Br$_2$Ca$_2$O (P2$_1$/c, no. 14)
functional: r²SCAN
density-of-states mass of the electrons: 0.37 mₑ
density-of-states mass of the holes: 8.75 mₑ
electrons' least distance to the next band, among the states near their edge: 0.68 eV
electron mass in the lightest direction: 0.34 mₑ
electron mass in the heaviest direction: 0.41 mₑ
distance from the electrons' edge to the other spin's: 0.00 eV